First-principles data

## In₂ZrF₆ [C2/m]
r²SCAN+rVV10 results
conduction-band mass along the layers: 1.6 mₑ
electron DOS effective mass: 3.9 mₑ
conduction band effective density of states Nc at 300 K: 1.9e+20 per cm³
gap to the next-higher conduction band: 0.52 eV
effective mass of holes: 1.1 mₑ
in-plane hole effective mass: 1.3 mₑ

## C₁₀H₁₂CoNO₇P [P-1]
r²SCAN+rVV10 results
conduction-band mass along the layers: 3.3 mₑ
electron DOS effective mass: 3.7 mₑ
conduction band effective density of states Nc at 300 K: 1.8e+20 per cm³
ΔE to next CB (same spin): 0.00 eV
DOS effective mass m*_DOS (holes): 12 mₑ
valence-band effective DOS at 300 K: 1.1e+21 per cm³

## BaH₂S₈ [P-1]
r²SCAN+rVV10 results
conduction-band mass along the layers: 1.8 mₑ
electron DOS effective mass: 2.4 mₑ
conduction band effective density of states Nc at 300 K: 9.4e+19 per cm³
gap to the next-higher conduction band: 0.28 eV
effective mass of holes: 1.4 mₑ
in-plane hole effective mass: 1.1 mₑ

## InSbI₄ [C2/m]
r²SCAN+rVV10 results
conduction-band mass along the layers: 0.36 mₑ
electron DOS effective mass: 1.1 mₑ
conduction band effective density of states Nc at 300 K: 2.8e+19 per cm³
gap to the next-higher conduction band: 0.35 eV
effective mass of holes: 0.88 mₑ
in-plane hole effective mass: 0.75 mₑ

## ScTaS₄ [P2/m]
r²SCAN+rVV10 results
conduction-band mass along the layers: 0.29 mₑ
electron DOS effective mass: 0.91 mₑ
conduction band effective density of states Nc at 300 K: 2.2e+19 per cm³
gap to the next-higher conduction band: 1.10 eV
effective mass of holes: 0.60 mₑ
in-plane hole effective mass: 1.5 mₑ

## GeN₂I₂ [C2/m]
r²SCAN+rVV10 results
conduction-band mass along the layers: 0.27 mₑ
electron DOS effective mass: 0.81 mₑ
conduction band effective density of states Nc at 300 K: 1.8e+19 per cm³
gap to the next-higher conduction band: 0.33 eV
effective mass of holes: 1.3 mₑ
in-plane hole effective mass: 0.87 mₑ

## C₁₄H₁₆CdN₂O₆ [P2₁/c]
r²SCAN+rVV10 results
conduction-band mass along the layers: 14 mₑ
electron DOS effective mass: 15 mₑ
conduction band effective density of states Nc at 300 K: 1.4e+21 per cm³
gap to the next-higher conduction band: 0.00 eV
effective mass of holes: 4.3 mₑ
in-plane hole effective mass: 3.3 mₑ

## TbErSe2Br2 [Pmm2]
r²SCAN+rVV10 results
conduction-band mass along the layers: 0.99 mₑ
electron DOS effective mass: 1.6 mₑ
conduction band effective density of states Nc at 300 K: 4.9e+19 per cm³
gap to the next-higher conduction band: 0.10 eV
effective mass of holes: 0.77 mₑ
in-plane hole effective mass: 0.52 mₑ

## ScI₂Cl [C2/m]
r²SCAN+rVV10 results
conduction-band mass along the layers: 2.9 mₑ
electron DOS effective mass: 6.2 mₑ
conduction band effective density of states Nc at 300 K: 3.9e+20 per cm³
gap to the next-higher conduction band: 0.00 eV
effective mass of holes: 0.92 mₑ
in-plane hole effective mass: 1.0 mₑ

## Mg4NCl5 [C2/m]
r²SCAN+rVV10 results
conduction-band mass along the layers: 0.35 mₑ
electron DOS effective mass: 0.36 mₑ
conduction band effective density of states Nc at 300 K: 5.5e+18 per cm³
gap to the next-higher conduction band: 1.52 eV
effective mass of holes: 1.2 mₑ
in-plane hole effective mass: 0.82 mₑ

## Cd5GeCl12 [C2/m]
r²SCAN+rVV10 results
conduction-band mass along the layers: 0.49 mₑ
electron DOS effective mass: 0.56 mₑ
conduction band effective density of states Nc at 300 K: 1e+19 per cm³
gap to the next-higher conduction band: 0.61 eV
effective mass of holes: 6.6 mₑ
in-plane hole effective mass: 5.6 mₑ

## PuSeBr [Pmmn]
r²SCAN+rVV10 results
conduction-band mass along the layers: 4.6 mₑ
electron DOS effective mass: 11 mₑ
conduction band effective density of states Nc at 300 K: 8.8e+20 per cm³
ΔE to next CB (same spin): 0.00 eV
effective mass of holes: 28 mₑ
in-plane hole effective mass: 19 mₑ

## C₁₆H₁₆N₂O₁₀Zn [P1]
r²SCAN+rVV10 results
conduction-band mass along the layers: 3.1 mₑ
electron DOS effective mass: 2.9 mₑ
conduction band effective density of states Nc at 300 K: 1.2e+20 per cm³
gap to the next-higher conduction band: 0.34 eV
effective mass of holes: 19 mₑ
in-plane hole effective mass: 16 mₑ

## Au₃Sb₂F₁₈ [P2₁/c]
r²SCAN+rVV10 results
conduction-band mass along the layers: 11 mₑ
electron DOS effective mass: 13 mₑ
conduction band effective density of states Nc at 300 K: 1.2e+21 per cm³
ΔE to next CB (same spin): 0.51 eV
DOS effective mass m*_DOS (holes): 20 mₑ
valence-band effective DOS at 300 K: 2.2e+21 per cm³

## V₆O₅F₁₉ [P1]
r²SCAN+U+rVV10 results
conduction-band mass along the layers: 6.3 mₑ
electron DOS effective mass: 11 mₑ
conduction band effective density of states Nc at 300 K: 8.9e+20 per cm³
ΔE to next CB (same spin): 0.03 eV
effective mass of holes: 14 mₑ
in-plane hole effective mass: 9.3 mₑ